DFT results

[DFT (r2SCAN)] CaNiRuGe₂ (I4̄m2, No. 119): cell volume V (10 atoms) = 171.2 Å³, volume per atom = 17.12 Å³